DFT results

Q: What does r2SCAN+rVV10 give for Sr3Sn2N2 [P2_1/m]?
A: The spectral reflectance R(λ) at 450 nm is 33 %, the spectral reflectance R(λ) at 550 nm is 32 %, the spectral reflectance R(λ) at 633 nm is 32 % and the spectral reflectance R(λ) at 650 nm is 31 %.